Calculated properties

[r2SCAN+U+rVV10] InMnCsCl₆ in P312, no. 149: net magnetization = 0.56 μB per atom
[r2SCAN+U+rVV10] GaCoBrCl₄ in P1̄, no. 2: net magnetization = 0.00 μB per atom
[DFT-HSE06] WMo2Te6 in P-6m2: calculated largest energy gap near the Fermi level = 1.236 eV, calculated energy of the lowest unoccupied state relative to the highest occupied state = 1.236 eV
[r2SCAN+U] B-site ordered inverse spinel Fe₂NiO₄ in P4₁22, no. 91: formation energy per atom = -1.60 eV/atom [lab value: Fe2NiO4 (Fd-3m): formation enthalpy -1081.1 kJ/mol]
[DFT-r2SCAN] ordered NiGa₀.₅Al₀.₅ in P4/mmm, no. 123: electric field gradient V_zz at Ni = -0.28 ×10²¹ V/m², electric field gradient asymmetry η at the nickel nucleus = 0.00, unsigned quadrupole coupling constant (QCC) of Ni = 1.10 MHz, highest NQR transition frequency for Ni = 0.550 MHz, electric field gradient V_zz at Ga = -1.25 ×10²¹ V/m², electric field gradient asymmetry η at the gallium nucleus = 0.00
[DFT-r2SCAN] SnZrRh₂ in I4/mmm, no. 139: CIE L* = 78, CIE a* = -3, b* value = 0.00, CIELAB chroma C* = 3
[PET-OMat-S (machine-learned potential)] In₂PbTe₄ in I422, no. 97 (remark: without LO-TO splitting): highest optical phonon frequency at Γ = 181 1/cm
[r2SCAN+rVV10] Tl₃Se₂S in Immm, no. 71: average atomic basin volume of thallium from Bader analysis = 24.2 Å3, average atomic basin volume of selenium from Bader analysis = 28.4 Å3, average atomic basin volume of sulfur from Bader analysis = 25.8 Å3
[DFT-r2SCAN] Ga₂ZnSc₂ in C2/m, no. 12: mean Bader effective charge Q_B of Sc = 1.49 e, mean Bader effective charge Q_B of Zn = -0.60 e, mean Bader effective charge Q_B of Ga = -1.19 e
[r2SCAN+rVV10] SnBeCu₂Te₄ in I4̄, no. 82, at 300 K: lattice thermal conductivity along the a axis within a single 100 nm grain = 4.6 W/(m K), b-axis lattice thermal conductivity of a single 100 nm grain = 4.6 W/(m K), c-axis lattice thermal conductivity of a single 100 nm grain = 3.4 W/(m K)
[r2SCAN + SOC] Sr3SbN in P63/mmc, holes: maximum power factor per unit relaxation time (PF/τ) at 300 K = 2.8 ×10¹⁰ W/(m K² s), maximum power factor per unit relaxation time (PF/τ) at 600 K = 8.5 ×10¹⁰ W/(m K² s), maximum power factor per unit relaxation time (PF/τ) at 900 K = 16 ×10¹⁰ W/(m K² s)
[DFT-r2SCAN] ScK₃Si₂O₇ in P6₃/mmc, no. 194: maximum polar LO phonon wavenumber = 1091 1/cm
[DFT-r2SCAN] Ga₇Pt₁₂La₂ in P6̄, no. 174: DOS at E_F = 0.36 per eV per atom
[DFT-PBEsol] SnPb₂Cd₂S₅ in R3m, no. 160, on the lattice of Mg2Pb2SnS5: lowest zone-center optical phonon frequency (negative if imaginary) = 39.46 1/cm
[DFT-PBEsol] Co₃Pt in Imm2, no. 44: density ρ = 13.17 g cm⁻³, ⟨d_NN⟩ = 2.500 Å, lattice parameter a = 2.598 Å, unit-cell edge length b = 8.201 Å, lattice parameter c = 4.403 Å, mean bond length between the Pt site and its 12 nearest neighbours = 2.556 Å
[DFT-r2SCAN] Be3CO in R-3: density ρ = 2.18 g cm⁻³, E_hull (compound itself excluded from the hull) = 472 meV per atom, E_coh = 5.26 eV/atom
[DFT-r2SCAN] Li3PaTi4O12 in Im-3: distance to the convex hull = 67 meV per atom, E_coh = 6.35 eV/atom, density ρ = 5.20 g cm⁻³, formation energy with SOC = -3.154 eV/atom
[DFT-r2SCAN] Sn₃Ca₂Sr₅N₂ in Cmmm, no. 65, 119Sn Mössbauer parameters: mean isomer shift δ with respect to CaSnO₃ or SnO₂ = 1.94 mm/s
[DFT-r2SCAN] AuRb₄HCl₂ in P2/m, no. 10: lowest zone-center optical phonon frequency (negative if imaginary) = 30.45 1/cm
[DFT-r2SCAN] V₄SiTe₄S₄ in F4̄3m, no. 216: magnitude of m_s(V) with SOC = 1.38 μ_B
[DFT-r2SCAN] Cu₂Mg₉Y in I4₁/amd, no. 141: per-atom electron population of the occupied Y(4d) states = 2.6, DOS-weighted average of E − E_F over occupied Y 4d states = -1.12 eV, per-atom electron population of the occupied Cu(3d) states = 9.9, DOS-weighted average of E − E_F over occupied Cu 3d states = -2.99 eV
[DFT-r2SCAN] IrSnCuS₄ in Imma, no. 74: calculated minimum direct band gap with spin-orbit coupling = 0.98 eV
[DFT-r2SCAN] Ir₂RuCr in Pmm2, no. 25: ρλ figure of merit along the worst transport axis = 13.4 ×10⁻¹⁶ Ω m²
[DFT-r2SCAN] RhKO₃ in R3̄, no. 148: distance to the convex hull = 44 meV per atom, E_coh = 4.06 eV/atom, density ρ = 4.37 g cm⁻³